First-principles data

## HfTiC2 (R-3m, no. 166), (10-14) surface plane
DFT (r2SCAN) results
remark: on (10−14), C next to Hf, H to C and Hf
r2SCAN activation energy for dissociation of adsorbed CH4: 1.21 eV
E_a(CH4(g) dissociative adsorption, r2SCAN): 1.08 eV
energy of the CH4 dissociation transition state with the r2SCAN functional: 1.08 eV